compound	space group	method	result
CdLi$_2$Se$_4$Si	P-42$_1$m	r2SCAN	unit cell volume (Z = 2) 391.7 Å³
AsGaIn$_2$P$_2$	P3m1	PBE+D3(BJ)	unit cell volume (Z = 1) 149.5 Å³; volume per atom 24.91 Å³
Nb2S	P4/nmm	GFN1-xTB (tight binding)	unit-cell volume 101.4 Å³; number of atoms in the cell 6
Al$_2$Co	P-3m1	PBE	cell volume 84.79 Å³; number of formula units Z 2
O$_8$Si$_3$Ti	P-43m	MACE-MPA-0 (machine-learned potential)	volume of the conventional unit cell (12 atoms) 96.97 Å³
Al$_5$As$_4$P	I-4m2	GFN1-xTB (tight binding)	cell volume V 431.8 Å³; number of formula units Z 2
F$_4$MgNaRb	P4/mmm	SevenNet-0 (machine-learned potential)	unit cell volume 123.2 Å³; number of atoms in the cell 7
AgF$_2$H	R-3m	PBEsol	cell volume V (hexagonal axes, Z = 3) 165.8 Å³